SrO2 (I4/mmm, #139) / r2SCAN meta-GGA / unit cell volume 83.52 Å³ / number of atoms in the cell 6
NiAg5 (Cmmm, #65) / GGA-PBEsol / unit cell volume (Z = 2) 186.9 Å³ / volume per atom 15.58 Å³
Zr2Si2SeS (P4mm) / SCAN+rVV10 / unit cell volume 107.1 Å³ / number of formula units Z 1
C16H8F2N2O2 (P21/c, #14) / r2SCAN+D3(BJ) / unit cell volume 585.6 Å³ / number of atoms in the cell 60
L12 ZrIr3 / GGA-PBEsol / unit cell volume (Z = 1) 60.94 Å³
K2CaCeSe4 (P2/m, #10) / r2SCAN+rVV10 / unit cell volume 236.7 Å³ / number of atoms in the cell 8
Ag5Al (Cmmm, #65) / EAM (force field) / unit cell volume (Z = 2) 203.3 Å³
Ca4SiGeO8 (Cmmm) / rigid-ion Morse (force field) / unit cell volume 317.9 Å³ / number of atoms in the cell 28